Compound & Symmetry & System & Functional & Remark & Result \\
\hline
titanium dioxide(B) & C2/m & - & GFN1-xTB (tight binding) & - & energy relative to the anatase structure -76.29 meV/atom \\
La$_{2}$W$_{4}$SiGe$_{3}$C$_{2}$ & I4mm & - & r2SCAN meta-GGA & - & lowest optical phonon at the zone centre (negative if imaginary) 61.03 cm⁻¹ \\
BaCoPuO$_{5}$ & C2/c & - & r²SCAN+U & - & computed band gap 0.97 eV \\
CaZnGe & P6$_{3}$/mmc & - & r2SCAN meta-GGA & - & density of states within about 0.2 eV of the Fermi level 0.191 states/eV per atom; shear modulus (Hill average) 45.50 GPa; Young's modulus (Hill average) 107.6 GPa; elastic constant C11 157.7 GPa; elastic constant C12 31.51 GPa; elastic constant C13 25.88 GPa \\
TeS$_{7}$Br$_{2}$ & Pnma & - & r²SCAN with spin–orbit coupling & - & valence spin splitting 0.00 meV; valence spin splitting coefficient α 0.00 eV Å; conduction spin splitting 0.00 meV; conduction spin splitting coefficient α 0.00 eV Å \\
CrO(PO$_{4}$) & P-1 & - & HSE06 hybrid DFT & - & sizes of the largest moments within atomic spheres (Cr) 1.71 μB \\
BaTaO3 & Pm-3m & - & r2SCAN meta-GGA & - & root-mean-square Fermi velocity 7.36 10⁵ m/s; plasma frequency along a 4.89 eV; plasma frequency along b 4.89 eV; plasma frequency along c 4.89 eV \\
Ti7SiN8 & Fm-3m & - & r2SCAN meta-GGA & - & colour CIELAB (L*) 85; colour CIELAB (a*) -5; colour CIELAB (b*) 29; colour CIELAB (C*) 29 \\
Mg$_{8}$Ni$_{4}$B & Fd-3m & - & r2SCAN meta-GGA & - & reflectance (450 nm) 65 %; reflectance (550 nm) 69 %; reflectance (633 nm) 67 %; reflectance (650 nm) 66 % \\
Se-Ge-Sb glass (35 at.% Ge and 26 at.% Sb, balance Se) & - & - & r²SCAN+rVV10 & a learned potential made the glass & harmonic heat capacity (100 K) 0.205 J/(g K); harmonic heat capacity (150 K) 0.241 J/(g K); harmonic heat capacity (200 K) 0.258 J/(g K); harmonic heat capacity (250 K) 0.266 J/(g K); harmonic heat capacity (300 K) 0.271 J/(g K); harmonic heat capacity (400 K) 0.277 J/(g K) \\
MgZnGeS$_{4}$ & I-4 & - & r2SCAN meta-GGA & - & computed band gap 2.87 eV \\
Ir$_{3}$Zn$_{2}$Si & Cmmm & 193Ir Mössbauer parameters & r2SCAN meta-GGA & - & mean isomer shift against Ir metal -1.03 mm/s \\
Na$_{2}$Y$_{2}$O(BO$_{3}$)$_{2}$ & P2$_{1}$/c & (001) surface & r2SCAN meta-GGA & - & surface energy 0.99 J/m2 \\
YZnPO & R-3m & +4.5% shear strain between [1-100] and [11-20] & r2SCAN meta-GGA & - & lowest optical phonon at the zone centre (negative if imaginary) 85.71 cm⁻¹ \\
Ti2GaGe3 & Amm2 & - & r2SCAN meta-GGA & - & density of states within about 0.4 eV of the Fermi level 0.329 states/eV per atom \\
ScCoRu & Imma & - & r2SCAN meta-GGA & - & shear modulus 53.3 GPa; Young's modulus 144 GPa; Poisson ratio 0.35; density 7.54 g/cm³; hydrostatic bulk modulus 157 GPa; universal anisotropy index 0.87 \\